monoclinic Sr3CoPtO6 (C2/c); r²SCAN+U; ΘCW: -1.7 K